{"formula": "SrAgAu2Al2", "sg": "P-3m1", "xc": "r²SCAN", "computed band gap in the presence of spin-orbit coupling [eV]": 0.00}
{"formula": "Pt5PdCo4", "sg": "P4/mmm, tetragonal", "xc": "r²SCAN", "computed band gap in the presence of spin-orbit coupling [eV]": 0.00}
{"formula": "FeWV6", "sg": "Amm2, orthorhombic", "xc": "r²SCAN", "computed band gap in the presence of spin-orbit coupling [eV]": 0.00}
{"formula": "SnNi5Mn2", "sg": "Pbam, orthorhombic", "xc": "r²SCAN", "computed band gap in the presence of spin-orbit coupling [eV]": 0.00}
{"formula": "Sn15HgS16", "sg": "Cmc21, orthorhombic", "xc": "HSE", "computed band gap in the presence of spin-orbit coupling [eV]": 1.33}
{"formula": "WNb7Ta7PtO40", "sg": "Cm, monoclinic", "xc": "r2SCANh", "computed band gap in the presence of spin-orbit coupling [eV]": 2.97, "crystal density [g/cm^3]": 4.94, "energy relative to the most stable decomposition products [meV/atom]": 100}
{"formula": "K2FeIrO6", "sg": "Fm-3m", "xc": "r2SCAN+U", "computed band gap in the presence of spin-orbit coupling [eV]": 0.00}
{"formula": "Mg0.1Cd0.9CN2", "sg": "R-3m, rhombohedral", "case": "substitutionally disordered alloy", "xc": "HSE", "computed band gap in the presence of spin-orbit coupling [eV]": 3.69, "computed E_g^dir [eV]": 3.77, "computed E_g bowing factor [eV]": 1.46}